Ia-3 La2O3(110) on Fm-3m SrSe(100) was studied in r2SCAN+rVV10 with HSE06 band edges, where its VBM of La2O3 relative to SrSe equals -1.46 eV and its CBM of La2O3 relative to SrSe equals 0.512 eV.